DFT results

Calculations on SrCu₅Si₂ in Immm with DFT-r2SCAN yield a zz component of the Sr electric-field-gradient tensor in its principal axis system of 3.24 ×10²¹ V/m², an asymmetry parameter of the electric field gradient at Sr of 0.34, a modulus of the strontium nuclear quadrupole coupling e²Qq/h of 23.9 MHz, a highest nuclear quadrupole resonance frequency of strontium of 3.94 MHz, a zz component of the Si electric-field-gradient tensor in its principal axis system of -1.75 ×10²¹ V/m² and an asymmetry parameter of the electric field gradient at Si of 0.30. With r2SCAN+rVV10, we obtain for C₁₂H₈CdI₂N₂ in C2/c a zz component of the I electric-field-gradient tensor in its principal axis system of -22.9 ×10²¹ V/m², an asymmetry parameter of the electric field gradient at I of 0.67, a modulus of the iodine nuclear quadrupole coupling e²Qq/h of 380 MHz and a highest nuclear quadrupole resonance frequency of iodine of 106 MHz. Calculations on Ba3Sr2Au4 in C2/m with DFT-r2SCAN yield a zz component of the Sr electric-field-gradient tensor in its principal axis system of -2.48 ×10²¹ V/m², an asymmetry parameter of the electric field gradient at Sr of 0.39, a modulus of the strontium nuclear quadrupole coupling e²Qq/h of 18.3 MHz and a highest nuclear quadrupole resonance frequency of strontium of 3.01 MHz. Calculations on Pd₃Se in Cmcm with DFT-r2SCAN yield a zz component of the Se electric-field-gradient tensor in its principal axis system of 6.86 ×10²¹ V/m² and an asymmetry parameter of the electric field gradient at Se of 0.36.